Computed values

Ca6Bi2S9 (Cmcm)
functional: r2SCAN+rVV10
unit cell volume (68 atoms): 1615 Å³
volume per atom: 23.75 Å³

SiH8 (I-4m2)
functional: HSE06+D3
unit cell volume (18 atoms): 214.1 Å³

manganese germanium nitride (No. 166)
functional: DFT-r2SCAN
remark: not the ground state
unit cell volume (hexagonal axes, Z = 3): 128.6 Å³
volume per atom: 10.72 Å³

InGeTe3 (No. 162)
functional: DFT-r2SCAN
unit cell volume (Z = 2): 335.2 Å³

trivanadium heptoxide (No. 5)
functional: DFT-r2SCAN
unit cell volume: 220.8 Å³
number of formula units Z: 2
volume per atom: 11.04 Å³

Rb4As3 (No. 63)
functional: r2SCAN+rVV10
unit cell volume: 1007 Å³
number of atoms in the cell: 28

Cd2BeS2Se (No. 156)
functional: PET-OMAD-S (machine-learned potential)
unit cell volume: 132.4 Å³
number of formula units Z: 1

magnesium metavanadate (No. 2)
functional: DFT-r2SCAN
unit cell volume (Z = 3): 302.1 Å³
volume per atom: 11.19 Å³

BaHfSi3O9 (No. 188)
functional: DFT-PBEsol
unit cell volume: 395.1 Å³
number of atoms in the cell: 28
volume per atom: 14.11 Å³

EuIrGaSn (Cmc21)
functional: DFT (LDA)
unit cell volume (Z = 4): 320.0 Å³
volume per atom: 20.00 Å³

Na2SrGeS4 (No. 161)
functional: PBE0
unit cell volume (hexagonal axes, 144 atoms): 3398 Å³

ordered pyrochlore La3Co2Sb3O14
functional: r2SCAN+U
unit cell volume (hexagonal axes): 867.2 Å³
number of atoms in the cell: 66

Hg3AlAsSF4 (No. 156)
functional: r2SCAN+rVV10
unit cell volume: 187.4 Å³
number of atoms in the cell: 10

Nd2As4O9 (No. 2)
functional: DFT-r2SCAN
unit cell volume (30 atoms): 476.7 Å³

K2Pt(SH)6 (No. 147)
functional: r2SCAN+rVV10
unit cell volume: 275.7 Å³
number of atoms in the cell: 15
volume per atom: 18.38 Å³

KVN2 (Fd-3m)
functional: PET-OMat-S+D3(BJ) (machine-learned potential)
unit cell volume: 560.8 Å³
number of atoms in the cell: 32
volume per atom: 17.52 Å³

TiRh2Cu (No. 123)
functional: DFT-PBEsol
unit cell volume (4 atoms): 52.90 Å³

RbSrCl3 (No. 148)
functional: r2SCAN+rVV10
unit cell volume (hexagonal axes): 1058 Å³
number of formula units Z: 6

zinc silicon nitride (No. 156)
functional: SevenNet-l3i5 (machine-learned potential)
unit cell volume (Z = 1): 43.13 Å³
volume per atom: 10.78 Å³

ZrRuSi (P21/m)
functional: DFT-HSE06
unit cell volume (18 atoms): 287.0 Å³
volume per atom: 15.95 Å³

AgNCO (No. 160)
functional: PET-MAD-S 1.6 (machine-learned potential)
unit cell volume (hexagonal axes): 181.0 Å³
number of formula units Z: 3
volume per atom: 15.09 Å³

Cd3B2S6 (No. 148)
functional: r2SCAN+rVV10
unit cell volume (hexagonal axes): 729.3 Å³
number of atoms in the cell: 33
volume per atom: 22.10 Å³

scheelite-type lithium holmium fluoride
functional: DFT-r2SCAN
unit cell volume: 280.1 Å³
number of formula units Z: 4

Ag6ZnGa2 (No. 12)
functional: DFT-r2SCAN
unit cell volume: 299.5 Å³
number of formula units Z: 2

Mn2CoPt2Pd3 (No. 38)
functional: DFT-PBEsol
unit cell volume: 222.0 Å³
number of atoms in the cell: 16

SrPdMnGe2 (No. 22)
functional: DFT-HSE06
remark: doubtful
unit cell volume: 406.3 Å³
number of atoms in the cell: 20

Sr2LuTaO6 (No. 225)
functional: r2SCANh
unit cell volume: 561.6 Å³
number of atoms in the cell: 40

rock-salt RbBr (Fm-3m)
functional: PET-MAD-S 1.6 (machine-learned potential)
unit cell volume (Z = 4): 334.0 Å³

V3AsN (Cmcm)
functional: DFT-r2SCAN
unit cell volume (Z = 4): 242.6 Å³

SrHSBr (No. 186)
functional: DFT-PBEsol
remark: doubtful: it relaxed to a cell whose proportions differ from the given one's by over 8%
unit cell volume (Z = 2): 213.8 Å³

ScAlPAs (No. 156)
functional: DFT (LDA)
unit cell volume: 188.7 Å³
number of formula units Z: 2

Ni2ZrO4 (No. 1)
functional: r2SCAN+U
unit cell volume (Z = 11): 828.5 Å³